Computed values

Crystal  Symmetry  Theory  Total magnetic moment per formula unit [μB]
LaTiSiO₅  C2/c  r²SCAN+U  0.00
Cs₂CdO₂  I4/mmm  r2SCAN meta-GGA  0.00
CsZr₁₄Ga₄Si₈Bi₂  Immm  r2SCAN meta-GGA  0.00
monoclinic CuMnO₂  -  r²SCAN+U  0.00